DFT results

BaCO3 (R3m, #160) was studied in r2SCAN, where its principal EFG component Vzz at the O site equals 11.4 ×10²¹ V/m², its (Vxx − Vyy)/Vzz at the O site equals 0.95, its O quadrupolar coupling magnitude equals 7.05 MHz and its highest NQR transition frequency for O equals 1.88 MHz. Within r2SCAN, SrNiHfS3 (P21/m) is found to have a principal EFG component Vzz at the Sr site of 3.05 ×10²¹ V/m², a (Vxx − Vyy)/Vzz at the Sr site of 0.83, a Sr quadrupolar coupling magnitude of 22.5 MHz, a highest NQR transition frequency for Sr of 3.54 MHz, a principal EFG component Vzz at the Ni site of 2.06 ×10²¹ V/m² and a (Vxx − Vyy)/Vzz at the Ni site of 0.08.